First-principles data

[GGA-PBEsol] GdBr2I (Cmcm): volume of the conventional unit cell (Z = 4) = 506.3 Å³
[r²SCAN+rVV10] Rb5Au3O2 (Pbam): unit cell volume (Z = 2) = 578.4 Å³
[GGA-PBEsol] monoclinic KO3Cl: unit cell volume (10 atoms) = 171.9 Å³, volume per atom = 17.19 Å³
[r2SCAN meta-GGA] TiNi3 (P63/mmc): cell volume (Z = 2) = 91.45 Å³